cubic Na4HF3 (Pm-3m) by DFT-PBEsol -> mean linear thermal expansion coefficient at 300 K 32.98 10⁻⁶/K, mean Grüneisen parameter at 300 K 1.521, heat capacity at constant pressure at 300 K 175.84 J/(mol K), entropy at 298.15 K 193.44 J/(mol K)
cubic SrCa3F8 (Pm-3m) by DFT-PBEsol -> mean linear thermal expansion coefficient at 300 K 18.79 10⁻⁶/K, mean Grüneisen parameter at 300 K 1.795, heat capacity at constant pressure at 300 K 273.6 J/(mol K), entropy at 298.15 K 291.5 J/(mol K)